Calculated properties

LiTi2C (P6_3/mmc)
functional: r2SCAN meta-GGA
volume of the conventional unit cell: 123.1 Å³
number of atoms in the cell: 8

Ba2Fe3O6Te (I4/mmm)
functional: r2SCAN meta-GGA
volume of the conventional unit cell: 1014 Å³
number of formula units Z: 4

Y2ZnIn (Fm-3m)
functional: BEEF-vdW
volume of the conventional unit cell: 402.5 Å³
number of atoms in the cell: 16

Li2Se (Fm-3m)
functional: PET-OMat-S (machine-learned potential)
volume of the conventional unit cell: 215.9 Å³
number of formula units Z: 4

WB4 (Immm)
functional: DFT (PBEsol)
volume of the conventional unit cell (10 atoms): 84.49 Å³

β-CuCl
functional: GFN1-xTB (tight binding)
volume of the conventional unit cell (Z = 2): 83.66 Å³
volume per atom: 20.91 Å³

BaCaAgAuBi2 (C2/m)
functional: DFT (PBEsol)
volume of the conventional unit cell: 682.5 Å³
number of atoms in the cell: 24

Sr4Hf4O11 (Pmm2)
functional: SevenNet-0 (machine-learned potential)
volume of the conventional unit cell (Z = 1): 277.2 Å³

Ba2Ag9Al8 (R-3m)
functional: DFT (PBEsol)
volume of the conventional unit cell (hexagonal axes): 1086 Å³
number of formula units Z: 3
volume per atom: 19.05 Å³

Eu2SiN3H (Immm)
functional: HSE06 hybrid DFT
volume of the conventional unit cell: 156.2 Å³
number of formula units Z: 2

RbTlTeBr6 (F-43m)
functional: r2SCAN+rVV10
volume of the conventional unit cell: 1195 Å³
number of atoms in the cell: 36

Cu3GaCr8Se16 (R3m)
functional: r2SCAN meta-GGA
volume of the conventional unit cell (hexagonal axes): 1704 Å³
number of formula units Z: 3

ZnCdHg2SeS2Te (Pm)
functional: r2SCAN meta-GGA
volume of the conventional unit cell: 217.1 Å³
number of formula units Z: 1

Ba2ZnSO6 (Fm-3m)
functional: DFT-LDA
volume of the conventional unit cell (40 atoms): 458.8 Å³

Cs2Ba2AsSb (P4mm)
functional: DFT-LDA
volume of the conventional unit cell: 267.4 Å³
number of formula units Z: 1

Y4CTe2 (C2/m)
functional: PET-OMAD-S (machine-learned potential)
volume of the conventional unit cell (Z = 2): 336.4 Å³
volume per atom: 24.03 Å³

HfTiGe2 (Pmma)
functional: PET-OMat-S (machine-learned potential)
volume of the conventional unit cell: 140.8 Å³
number of formula units Z: 2

Pb3CdSe4 (I4/mmm)
functional: MACE-MPA-0 (machine-learned potential)
volume of the conventional unit cell (16 atoms): 458.0 Å³
volume per atom: 28.63 Å³

FeCr2O4 (Fd-3m)
functional: PBE0
volume of the conventional unit cell: 585.8 Å³
number of formula units Z: 8

double perovskite In2MnNiO6
functional: HSE06 hybrid DFT
volume of the conventional unit cell (Z = 2): 206.7 Å³

ZrWSi2 (P-6m2)
functional: r2SCAN meta-GGA
volume of the conventional unit cell (Z = 1): 69.32 Å³
volume per atom: 17.33 Å³

LuBiWO6 (P-1)
functional: HSE06 hybrid DFT
volume of the conventional unit cell (Z = 2): 239.2 Å³

LiPdAl2 (Fm-3m)
functional: DFT-LDA
volume of the conventional unit cell (16 atoms): 216.1 Å³

IrAl2 (P-62m)
functional: DFT (PBEsol)
volume of the conventional unit cell (9 atoms): 129.6 Å³
volume per atom: 14.40 Å³